[r2SCAN+U] Ca3Co2O6 (C2/c), (001) surface, ending in Ca over O, from the bulk band edges: conduction band minimum below the vacuum level = 2.81 eV